| Formula | Space group | Functional | Remark | Most negative phonon frequency [1/cm] | Largest phonon frequency in the Brillouin zone [1/cm] | Highest LO phonon frequency at Γ [1/cm] |
|---|---|---|---|---|---|---|
| yttrium fluoride YF3 | P63/mmc | r2SCAN | has imaginary modes | -142 | 511 | 509 |